Formula; Space group; Theory; Principal component of the electric field gradient at the bismuth nucleus [10²¹ V/m²]; Asymmetry parameter of the electric field gradient at the bismuth site; ν_NQR of the highest-frequency ²⁰⁹Bi line [MHz]
Ba₂BiSb₂; C2/m; r2SCAN+rVV10; -130.28; 0.30; 219.9